Simulation summary

Compound; Symmetry; Case; Functional; Remark; Result
Pd7AlGe2; I4/mmm; -; DFT (r2SCAN); -; "Ge 4p PDOS per atom integrated over occupied states 2.7; occupied Ge 4p band center relative to the Fermi level -4.32 eV"
Sc5RuCu4; P4/mmm; -; DFT (r2SCAN); -; "real part of the dielectric function at 633 nm -0.98; imaginary part of the relative permittivity at 633 nm 9.8"
YPt3 (100) deposited on tetragonal BaTiO3 (100); -; -; r²SCAN+rVV10; -; "shortest interfacial contact distance 2.52 angstrom; dipole-induced potential shift at the interface -0.504 eV"
MoCrNi14; P4/mmm; -; DFT (r2SCAN); -; "Mo 4d PDOS per atom integrated over occupied states 5.4; occupied Mo 4d band center relative to the Fermi level -3.65 eV; Cr 3d PDOS per atom integrated over occupied states 5.0; occupied Cr 3d band center relative to the Fermi level -2.55 eV; Ni 3d PDOS per atom integrated over occupied states 8.8; occupied Ni 3d band center relative to the Fermi level -2.24 eV"
Ta15MnC16; Im-3m; u: 5.8, double counting: fixed, bands: pbesol, kelvin: 600; PBEsol+DMFT at 600 K with U = 5.8 eV and a fixed double counting, paramagnetic; -; "DMFT gap in the paramagnetic phase 0.0 eV; largest PM-state long-lived site magnetic moment along one axis calculated with DMFT 2.87 μB; largest single-axis instantaneous local moment from dynamical mean-field theory 3.25 μB"
CuCrSbO6; P4_2nm; at 300 K; r²SCAN+U; -; "a-axis phonon thermal conductivity κ_ph 14 W/m·K; lattice contribution to the b-axis thermal conductivity 14 W/m·K; c-axis lattice thermal conductivity 15 W/m·K"
Au(111) on BaO-ended BaZrO3(001) (cubic perovskite structure); -; -; r²SCAN+rVV10; -; interface spacing 2.97 angstrom
Ni2Ge (100) on a monoclinic BiVO4 (010) substrate; -; -; r²SCAN+rVV10 with HSE06 band edges; this method failed a lab check: a barrier's change between two metals on one substrate; E_F − E_v at the interface 2.81 eV
Mn4CoAl5; P4/mmm; -; DFT (r2SCAN); -; net magnetization 0.0 μ_B/atom
CoNiCuSn2; P3m1; +2% biaxial strain in the (11-20) plane, other dimensions held; CHGNet 0.3.0 (machine-learned potential); without LO-TO splitting; highest-frequency Γ mode without LO–TO splitting 182 cm^-1
LaAgF4; P4/mmm; conduction-band electrons; HSE06 with spin–orbit coupling; -; "maximum power factor divided by relaxation time at 300 K 3.2 ×10¹⁰ W/(m K² s); maximum power factor divided by relaxation time at 600 K 8.7 ×10¹⁰ W/(m K² s); maximum power factor divided by relaxation time at 900 K 16 ×10¹⁰ W/(m K² s)"
diphosphorus triselenide; P-3m1; -; r²SCAN+D3(BJ); -; lowest zone-centre optic mode frequency (negative when imaginary) -88.79 cm^-1